First-principles data

Crystal & Space group & Method & Volumetric mass density [g/cm³] & E$_{compound}$ − E$_{competing}$ phases [meV atom⁻¹] & Cohesive energy of the solid [eV/atom] & DOS at the Fermi level [per eV per atom] \\
\hline
Al$_{10}$Fe$_{2}$Y & Cmcm, #63 & r2SCAN & 3.91 & -15 & 4.10 & 0.28 \\
Ba2CeNbO6 & C2/m, #12 & r2SCAN & 6.29 & -29 & 6.46 & 0.34 \\